Calculated properties

r²SCAN+rVV10 predicts that GeS in I4/m has an elastic stiffness constant C11 of 42.2 GPa, an elastic stiffness constant C12 of 1.0 GPa, an elastic stiffness constant C13 of 10.2 GPa, an elastic stiffness constant C33 of 94.0 GPa, an elastic stiffness constant C44 of 5.7 GPa and an elastic stiffness constant C66 of 6.4 GPa.
r2SCAN predicts that Mg5CdO6 in C2/m has an elastic stiffness constant C11 of 316 GPa, an elastic stiffness constant C12 of 91.7 GPa, an elastic stiffness constant C13 of 77.7 GPa, an elastic stiffness constant C22 of 316 GPa, an elastic stiffness constant C23 of 75.0 GPa and an elastic stiffness constant C33 of 329 GPa.